Computed values

crystal	space group	functional	remark	result	observed
orthorhombic TlNO₃	Pnma	r2SCAN+rVV10	-	density ρ 5.94 g/cc; energy relative to competing phases 7 meV atom⁻¹; atomization energy per atom 3.77 eV/atom	TlNO3 (orthorhombic, Pnma): density = 5.55 g/cm³
tetragonal Pb	I4₁/amd	PBE	doubtful	mean Fermi velocity ⟨v_F⟩ 12.59 10⁵ m/s	-